ScTaPt₄Ga₂ (P6̄m2, hexagonal) by PET-OMat-S (machine-learned potential) => volume of the unit cell (8 atoms) 136.4 Å³
cadmium niobate (Cd₂Nb₂O₇) (Ima2, orthorhombic) by DFT-r2SCAN => unit cell volume 563.2 Å³, number of atoms in the cell 44
NiZrF₇ (P2₁, monoclinic) by r²SCAN+U+rVV10 => volume of the unit cell 430.9 Å³, number of formula units Z 4
Pt₂Ni (C2/m, monoclinic) by DFT-PBEsol => conventional cell volume 163.6 Å³, number of atoms in the cell 12
LiMgSn₄ (Pmmm, orthorhombic) by DFT-r2SCAN => cell volume V (Z = 1) 145.4 Å³
Cd₅S₄Te (I4̄m2, tetragonal) by DFT-PBEsol => unit cell volume 528.1 Å³, number of formula units Z 2
Ti₄AlPN₂ (P6̄m2, hexagonal) by DFT-PBEsol => cell volume V (8 atoms) 99.12 Å³, volume per atom 12.39 Å³
Li₂AgBi (Fm3̄m, cubic) by PET-OMat-S (machine-learned potential) => conventional cell volume (Z = 4) 307.8 Å³
Nb₁₄FeIr (P4/mmm, tetragonal) by DFT-r2SCAN => unit-cell volume (16 atoms) 276.0 Å³, volume per atom 17.25 Å³
Y₄PSe₃ (Pm3̄m, cubic) by PET-MAD-S 1.6 (machine-learned potential) => cell volume V 189.0 Å³, number of formula units Z 1, volume per atom 23.62 Å³
CaNi2Zn3 (P6/mmm) by DFT-r2SCAN => volume of the unit cell (Z = 1) 92.22 Å³
CaTiPb₂O₆ (P4mm, tetragonal) by LDA+U => unit cell volume 134.2 Å³, number of formula units Z 1